First-principles data

Within PBEsol, Al4Se3S2 in C2/m is found to have a cell volume (18 atoms) of 346.8 Å³.
Within r2SCAN, Pt₂Cu₂BeSi in P4/mmm is found to have a unit cell volume of 74.76 Å³, a number of formula units Z of 1 and a volume per atom of 12.46 Å³.
Within r2SCAN, Ni₃Cu₃Sn₂ in Pmm2 is found to have a conventional cell volume of 105.7 Å³, a number of atoms in the cell of 8 and a volume per atom of 13.21 Å³.
CuPo in P6₃mc was studied in r²SCAN+rVV10, where its cell volume (4 atoms) equals 107.4 Å³ and its volume per atom equals 26.86 Å³.